formula; space group; method; result
BaAg2O2; I41/amd; r²SCAN; "unit-cell volume (Z = 4) 370.8 Å³; volume per atom 18.54 Å³"
GaInAsSb; R3m; PBE+D3(BJ); "unit cell volume (hexagonal axes, 12 atoms) 350.6 Å³; volume per atom 29.22 Å³"
PbGe7 (lead germanide); No. 156; SevenNet-0 (machine-learned potential); "unit cell volume 210.6 Å³; number of formula units Z 1"
ordered In0.75Ga0.25P; No. 115; HSE06; "cell volume V 194.4 Å³; number of atoms in the cell 8"
stillwellite-type strontium borophosphate; -; HSE06; "unit cell volume 279.8 Å³; number of atoms in the cell 24"
intermetallic Hf2ZrAl3; No. 65; PET-OMat-S (machine-learned potential); "cell volume 227.6 Å³; number of formula units Z 2"
intermetallic MoW7; No. 123; TPSS; "cell volume V 125.6 Å³; number of formula units Z 1"
Be6B (beryllium boride); No. 148; r²SCAN; cell volume (hexagonal axes, 21 atoms) 160.9 Å³
intermetallic NbNi; No. 129; PBEsol; "unit cell volume 56.50 Å³; number of formula units Z 2"
PbGe5C2; No. 156; GFN1-xTB (tight binding); "unit cell volume 310.4 Å³; number of atoms in the cell 16"
RaThSb2 (radium thorium antimonide); No. 166; r2SCAN+rVV10; "cell volume (hexagonal axes) 468.2 Å³; number of formula units Z 3"
Ba3Ti2O7; Fmm2; r²SCAN; "unit cell volume (Z = 4) 689.5 Å³; volume per atom 14.36 Å³"
Ga3PAs2; No. 119; r²SCAN; "volume of the unit cell 262.5 Å³; number of atoms in the cell 12"
Zr3W3Ge2Si; No. 189; PBEsol; "conventional cell volume 151.1 Å³; number of atoms in the cell 9"
CuIn2SbSe2; I-4m2; r²SCAN; volume of the unit cell (Z = 2) 335.5 Å³
Sc4In2O (scandium indium oxide); No. 139; r²SCAN; "volume of the conventional unit cell 286.4 Å³; number of formula units Z 2"
GaAlNP; No. 156; r2SCAN+rVV10; "unit cell volume 61.61 Å³; number of formula units Z 1"
BaZnCr2O8; R-3; r²SCAN; unit-cell volume (hexagonal axes, 36 atoms) 479.5 Å³
CsZnBr3 (cesium zinc bromide); No. 194; PET-OMat-S (machine-learned potential); unit cell volume (10 atoms) 342.8 Å³
CdZnS2 (cadmium zinc sulfide); No. 160; AM05; "cell volume V (hexagonal axes) 262.8 Å³; number of formula units Z 3"
Sr2ZrPbO6 (strontium zirconium lead oxide); No. 51; TM; unit-cell volume (20 atoms) 288.6 Å³
HfZr2SiO8; No. 115; PBE; conventional cell volume (Z = 1) 131.5 Å³
BaScAs (barium scandium arsenide); No. 129; MACE-MPA-0 (machine-learned potential); "unit-cell volume 204.9 Å³; number of formula units Z 2; volume per atom 34.14 Å³"
intermetallic Ti2ZnGa3; No. 166; vdW-DF2; cell volume (hexagonal axes, Z = 3) 299.7 Å³